[r2SCAN+rVV10] Li3Mg3SbAs2 [Imm2]: unit cell volume (18 atoms) = 376.0 Å³
[r2SCAN] As1 C2 S1 Ti4 [No. 187]: cell volume V = 102.9 Å³, number of atoms in the cell = 8
[PET-OMat-S (machine-learned potential)] Co6 Ge1 Nb4 Si1 [No. 187]: unit cell volume = 313.5 Å³, number of atoms in the cell = 24
[PBEsol] Ca1 I4 Sr1 [No. 65]: cell volume = 528.7 Å³, number of formula units Z = 2
[PBE0-1/3+SOC] Ga1 In2 N1 Sb2 [No. 156]: unit cell volume (Z = 2) = 305.6 Å³
[r2SCAN+D4] niobium pentabromide (NbBr₅) [No. 2]: cell volume (Z = 2) = 381.1 Å³, volume per atom = 31.76 Å³
[r2SCAN] Be23Si5N22 [Pm]: volume of the conventional unit cell = 369.5 Å³, number of atoms in the cell = 50, volume per atom = 7.390 Å³
[vdW-DF3-opt1] Cu1 K1 Li4 O2 Se1 [No. 123]: unit cell volume = 146.7 Å³, number of atoms in the cell = 9, volume per atom = 16.29 Å³
[GFN1-xTB (tight binding)] Al1 B1 Ga1 In1 P4 [No. 82]: conventional cell volume (Z = 2) = 320.3 Å³
[HSE06+D3] Ag4 F2 S1 [No. 139]: volume of the conventional unit cell (14 atoms) = 274.4 Å³
[PET-OMat-S (machine-learned potential)] yttrium hexaboride (YB₆) [No. 221]: conventional cell volume (7 atoms) = 68.86 Å³
[r2SCAN] Ca2 In1 Zn1 [No. 123]: conventional cell volume (4 atoms) = 105.2 Å³, volume per atom = 26.29 Å³
[r2SCAN] K3Y(BO3)2 [Pnnm]: conventional cell volume = 352.3 Å³, number of atoms in the cell = 24, volume per atom = 14.68 Å³
[LDA] zincblende aluminum antimonide: unit cell volume (Z = 4) = 227.3 Å³, volume per atom = 28.41 Å³
[r2SCAN] CsFeMoO5 [P3121]: unit cell volume = 508.8 Å³, number of formula units Z = 3
[r2SCAN] Al8Mo11ReN24 [C2]: unit cell volume (88 atoms) = 849.2 Å³, volume per atom = 9.650 Å³
[PBEsol] wurtzite-derived magnesium germanium nitride: unit-cell volume = 188.3 Å³, number of formula units Z = 4
[PBEsol+D3(BJ)-ATM] yttrium orthoaluminate (YAlO₃) [No. 167]: cell volume V (hexagonal axes, 30 atoms) = 296.6 Å³
[PET-MAD-S 1.6 (machine-learned potential)] Hf1 N2 Zr1 [No. 123]: unit cell volume (4 atoms) = 47.57 Å³
[r2SCAN] Ca3 Cu4 Ga2 [No. 12]: cell volume (18 atoms) = 355.7 Å³, volume per atom = 19.76 Å³
[r2SCAN] Au2 Ca4 S1 [No. 11]: unit cell volume = 411.8 Å³, number of atoms in the cell = 14
[SevenNet-l3i5 (machine-learned potential)] Bi1 O3 Ti1 [No. 167]: cell volume (hexagonal axes) = 370.9 Å³, number of formula units Z = 6
[PBEsol] Sc4Pd3In [R-3m]: conventional cell volume (hexagonal axes) = 443.5 Å³, number of atoms in the cell = 24
[HSE12s] Fe2Rh8PtAuGa4 [I4/mmm] (remark: doubtful: it relaxed to a cell whose proportions differ from the given one's by over 8%): unit cell volume = 446.8 Å³, number of formula units Z = 2
[BLYP] Ir1 Ni2 Pt1 Si4 [No. 6]: unit cell volume = 116.9 Å³, number of atoms in the cell = 8
[HSE06+D3] As2 O1 S2 [No. 129]: volume of the conventional unit cell = 158.9 Å³, number of atoms in the cell = 10
[PET-OMat-S (machine-learned potential)] Al2 C2 Cr3 Mo1 [No. 156]: unit cell volume (Z = 1) = 93.86 Å³
[r2SCAN+U] Al1 Fe1 O6 Te1 [No. 163]: unit-cell volume (Z = 2) = 184.3 Å³, volume per atom = 10.24 Å³
[TM] C1 Ga1 Ta2 [No. 166]: unit cell volume (hexagonal axes) = 170.8 Å³, number of atoms in the cell = 12
[r2SCAN] Nb3 Zr1 [No. 129]: volume of the conventional unit cell (Z = 2) = 154.5 Å³
[r2SCAN] MnRhCoAl [F-43m]: cell volume V (16 atoms) = 201.8 Å³, volume per atom = 12.61 Å³
[r2SCAN+U] O3 V1 Y1 [No. 185]: unit cell volume (Z = 6) = 378.3 Å³, volume per atom = 12.61 Å³